Simulation summary

r²SCAN+U+rVV10 shifted to the HSE06 gap run on Na2CeTiCl8 [P2/m] finished: direct optical absorption onset E_onset at 1 μm⁻¹ = 4.53 eV, theoretical absorption edge offset above Eg = 1.51 eV, direct optical absorption onset E_onset at 10 μm⁻¹ = 5.87 eV, α_direct at λ = 589 nm = 0.00 per μm, ideal solar cell efficiency η (thickness L = 0.5 μm, direct absorption) = 0.6 %
r2SCAN run on Ti3ZnC2 MAX phase finished: average interband contribution to Im(ε) in the 800–2500 nm range = 35
r2SCAN run on Mg8Pd2Bi [C2/m] finished: number of electrons in occupied 4d states per Pd atom = 9.7, barycentre of the filled part of the Pd 4d band referenced to the Fermi energy = -3.43 eV, number of electrons in occupied 6s states per Bi atom = 1.9, barycentre of the filled part of the Bi 6s band referenced to the Fermi energy = -11.42 eV, number of electrons in occupied 6p states per Bi atom = 4.8, barycentre of the filled part of the Bi 6p band referenced to the Fermi energy = -3.00 eV
r2SCAN run on Na2MnNpSe4 [P2/m] finished: cohesive energy (E_coh) = 3.90 eV per atom, density = 5.56 g/cc, DFT+SOC formation energy = -1.408 eV per atom